First-principles data

| Formula | Space group | Case | measured | Theory | Remark | Result |
|---|---|---|---|---|---|---|
| wurtzite aluminum nitride | P63mc | B_Al–N_i center | - | r2SCAN | - | transition level ε(3+/2+) measured from the VBM -0.16 eV; transition level ε(2+/+) measured from the VBM 0.57 eV; transition level ε(+/0) measured from the VBM 1.12 eV; transition level ε(0/-) measured from the VBM 2.18 eV |
| HfI4 | C2/c | interstitial Hf | - | r²SCAN+rVV10 with HSE06 band edges | further charges may be stable | transition level ε(4+/3+) measured from the VBM 0.44 eV; transition level ε(4+/3+) measured down from the CBM 2.42 eV; transition level ε(3+/2+) measured from the VBM 0.93 eV; transition level ε(3+/2+) measured down from the CBM 1.94 eV; transition level ε(2+/+) measured from the VBM 1.51 eV; transition level ε(2+/+) measured down from the CBM 1.35 eV |
| glassy Zr–O (33.3 at.% Zr and 66.7 at.% O) | - | As_O, mean of the individual site values | - | r2SCAN | the same calculation in HSE06 failed its lab check; a learned potential made the glass | transition level ε(+/0) measured from the VBM 2.94 eV; transition level ε(0/-) measured from the VBM 2.52 eV; transition level ε(+/-) measured from the VBM 2.73 eV |
| HfTi3O8 | P-1 | V_Hf | - | r²SCAN with HSE06 band edges | - | transition level ε(2+/+) measured from the VBM 0.88 eV; transition level ε(2+/+) measured down from the CBM 3.18 eV; transition level ε(+/0) measured from the VBM 1.00 eV; transition level ε(+/0) measured down from the CBM 3.06 eV; transition level ε(0/-) measured from the VBM 1.60 eV; transition level ε(0/-) measured down from the CBM 2.45 eV |
| Zn3BeSe4 | P-43m | Al on Zn's site | - | DD-RSH-CAM | - | transition level ε(+/-) measured from the VBM 3.45 eV; transition level ε(+/-) measured down from the CBM 0.15 eV |
| bismuth oxyselenide (Bi2O2Se) | C2/c | Sn_Bi | - | HSE06 | - | transition level ε(+/-) measured from the VBM 1.19 eV; transition level ε(+/-) measured down from the CBM 0.42 eV |
| Sr2ZnP2 | Ibam | Al_Zn | - | HSE06 | - | transition level ε(+/0) measured from the VBM 1.37 eV; transition level ε(+/0) measured down from the CBM 0.03 eV |
| ferroelectric orthorhombic hafnium oxide | - | Zr_Hf–V_Hf center | - | PBE0 | Zr_Hf–v_Hf(-4) may not be converged; Zr_Hf–v_Hf can rearrange into a lower defect | transition level ε(2-/4-) measured from the VBM 2.39 eV |
| Y4Ti3GeO14 | R-3m | V_O, Wyckoff site 18h, x = 0.13, y = 0.87, z = 0.44 | - | r²SCAN with HSE06 band edges | further charges may be stable | transition level ε(2+/0) measured from the VBM 3.53 eV; transition level ε(2+/0) measured down from the CBM 0.96 eV |
| La(CN2)Cl | P21/m | La_i | - | r²SCAN with HSE06 band edges | - | transition level ε(3+/2+) measured from the VBM 2.90 eV; transition level ε(3+/2+) measured down from the CBM 1.76 eV |
| ferroelectric lithium niobate | R3c | Ce_Li | - | r²SCAN with HSE06 band edges | further charges may be stable | transition level ε(3+/2+) measured from the VBM 3.17 eV; transition level ε(3+/2+) measured down from the CBM 1.86 eV |
| 2H-MoTe2 | P63/mmc | interstitial Mo | - | r²SCAN+rVV10 with HSE06 band edges | - | transition level ε(2+/+) measured from the VBM 0.46 eV; transition level ε(2+/+) measured down from the CBM 0.73 eV; transition level ε(+/0) measured from the VBM 0.85 eV; transition level ε(+/0) measured down from the CBM 0.33 eV; transition level ε(0/-) measured from the VBM 0.99 eV; transition level ε(0/-) measured down from the CBM 0.20 eV |
| SrSnO3 | Cmcm | Cl on O's site, site 8f at 0 0.37 0.55 | - | HSE06 | further charges may be stable | transition level ε(+/0) measured from the VBM 4.09 eV; transition level ε(+/0) measured down from the CBM 0.03 eV |
| InGa7As8 | F-43m | Si_Ga, on the 24g position, fractional coordinates 0.0, 0.25, 0.25 | - | DD-RSH-CAM | further charges may be stable | transition level ε(+/0) measured from the VBM 1.19 eV; transition level ε(+/0) measured down from the CBM 0.00 eV |
| beta-lithium orthotantalate | C2/c | Ti_Ta | - | r²SCAN with HSE06 band edges | further charges may be stable | transition level ε(0/-) measured from the VBM 1.42 eV; transition level ε(0/-) measured down from the CBM 4.79 eV; transition level ε(-/2-) measured from the VBM 5.73 eV; transition level ε(-/2-) measured down from the CBM 0.48 eV |
| BaBi2O4 | C2/m | K_Ba | - | DD-RSH-CAM | further charges may be stable | transition level ε(0/-) measured from the VBM 1.14 eV; transition level ε(0/-) measured down from the CBM 3.41 eV |
| amorphous MgAl2O4 | - | C on O's site, mean over sites | - | HSE06 | this method failed its lab check; a learned potential made the glass | transition level ε(-/2-) measured from the VBM 3.97 eV; transition level ε(-/2-) measured down from the CBM 1.21 eV; transition level ε(2+/0) measured from the VBM 2.79 eV; transition level ε(2+/0) measured down from the CBM 2.38 eV; transition level ε(+/-) measured from the VBM 3.09 eV; transition level ε(+/-) measured down from the CBM 2.08 eV |
| Mg2ZnSeS2 | Cmc21 | V_Mg | - | r²SCAN with HSE06 band edges | - | transition level ε(-/2-) measured from the VBM 1.98 eV; transition level ε(-/2-) measured down from the CBM 1.83 eV |
| SrCa8As6 | R-3 | Se_As | - | HSE06 | further charges may be stable | transition level ε(+/0) measured from the VBM 1.99 eV; transition level ε(+/0) measured down from the CBM 0.06 eV |
| orthorhombic perovskite lanthanum gallate | - | O_i | - | HSE06 | further charges may be stable | transition level ε(0/2-) measured from the VBM 3.13 eV; transition level ε(0/2-) measured down from the CBM 2.29 eV |
| Ca2LaNbO6 | Pc | Ca_La | - | DD-RSH-CAM | - | transition level ε(+/0) measured from the VBM 1.67 eV; transition level ε(+/0) measured down from the CBM 4.73 eV; transition level ε(0/-) measured from the VBM 1.75 eV; transition level ε(0/-) measured down from the CBM 4.66 eV |
| 1T-hafnium disulfide | - | V_Hf | - | HSE06 | - | transition level ε(2+/0) measured from the VBM 0.53 eV; transition level ε(2+/0) measured down from the CBM 1.35 eV; transition level ε(0/2-) measured from the VBM 1.05 eV; transition level ε(0/2-) measured down from the CBM 0.83 eV; transition level ε(2-/4-) measured from the VBM 1.50 eV; transition level ε(2-/4-) measured down from the CBM 0.38 eV |
| Zn3BeTe4 | P-43m | interstitial H | - | DD-RSH-CAM | - | transition level ε(+/-) measured from the VBM 1.06 eV; transition level ε(+/-) measured down from the CBM 2.10 eV |
| 4H-silicon carbide | - | Ga_Si | SiC (4H, P63mc): defect level above the valence band = 267 meV (single crystal, for Ga, acceptor, cubic and hexagonal sites alike, photoluminescence), defect level above the valence band = 290 meV (for Ga, shallow acceptor) | HSE06 | - | transition level ε(0/-) measured from the VBM 0.23 eV; transition level ε(0/-) measured down from the CBM 2.91 eV |